- Ag2HgSnS4 (Pmn21): r2SCAN+rVV10 rigidity modulus 12.2 GPa, modulus of elasticity in tension 34.3 GPa, Poisson's coefficient ν 0.40, ρ_calc 5.67 g/cm^3, bulk modulus −V(∂P/∂V) 58.3 GPa, elastic anisotropy index Aᵁ 0.43; vs measured: Ag2HgSnS4 (orthorhombic): density 5.774 g/cm³ (calculated from lattice parameters, X-ray)
- Ta2CrMn3 (R-3m): r2SCAN rigidity modulus 120 GPa, modulus of elasticity in tension 289 GPa, Poisson's coefficient ν 0.20, ρ_calc 11.6 g/cm^3, bulk modulus −V(∂P/∂V) 162 GPa, elastic anisotropy index Aᵁ 0.09
- AlGa₂N₃ (Imm2): r2SCAN rigidity modulus 119 GPa, modulus of elasticity in tension 297 GPa
- ZrHf (Pmma): r2SCAN rigidity modulus 51.5 GPa, modulus of elasticity in tension 132 GPa, Poisson's coefficient ν 0.29, ρ_calc 9.77 g/cm^3, bulk modulus −V(∂P/∂V) 103 GPa, elastic anisotropy index Aᵁ 0.04
- D023 Al₃Ti: r2SCAN rigidity modulus 94.0 GPa, modulus of elasticity in tension 222 GPa, Poisson's coefficient ν 0.18, ρ_calc 3.44 g/cm^3, bulk modulus −V(∂P/∂V) 116 GPa, elastic anisotropy index Aᵁ 0.09; vs measured: Al3Ti (D0_22, I4/mmm): density 3.45 g/cm³; Al3Ti (DO_22, I4/mmm): Young's modulus 216 GPa (298 K); Al3Ti (tI8, I4/mmm): shear modulus 93 GPa (polycrystal, average of single-crystal constants), bulk modulus 105.6 GPa (polycrystal, average of single-crystal constants)
- Ca3Mg2Sn4 (C2/m): r2SCAN rigidity modulus 26.1 GPa, modulus of elasticity in tension 64.7 GPa, Poisson's coefficient ν 0.24, ρ_calc 4.22 g/cm^3, bulk modulus −V(∂P/∂V) 41.2 GPa, elastic anisotropy index Aᵁ 0.56
- Al₃Co₃Si (R-3m): r2SCAN rigidity modulus 103 GPa, modulus of elasticity in tension 258 GPa, Poisson's coefficient ν 0.25, ρ_calc 5.47 g/cm^3, bulk modulus −V(∂P/∂V) 172 GPa, elastic anisotropy index Aᵁ 0.35
- HfCoRhAl (F-43m): r2SCAN rigidity modulus 90.1 GPa, modulus of elasticity in tension 232 GPa, Poisson's coefficient ν 0.29, ρ_calc 10.4 g/cm^3, bulk modulus −V(∂P/∂V) 183 GPa, elastic anisotropy index Aᵁ 0.17
- Ga₆Ir₇Er₄ (Im-3m): r2SCAN rigidity modulus 79 GPa, modulus of elasticity in tension 205 GPa
- Pr₂NbO₈As (I-4m2): r2SCAN rigidity modulus 40 GPa, modulus of elasticity in tension 107 GPa
- Cu8Ga2Si (C2/m): r2SCAN rigidity modulus 49.9 GPa, modulus of elasticity in tension 135 GPa, Poisson's coefficient ν 0.35, ρ_calc 8.46 g/cm^3, bulk modulus −V(∂P/∂V) 150 GPa, elastic anisotropy index Aᵁ 2.1
- In₂CdSe₄ (I-42m): r2SCAN+rVV10 rigidity modulus 16 GPa, modulus of elasticity in tension 42 GPa